InMgScCa (F4̄3m, #216) by DFT-r2SCAN => bulk modulus K 47 GPa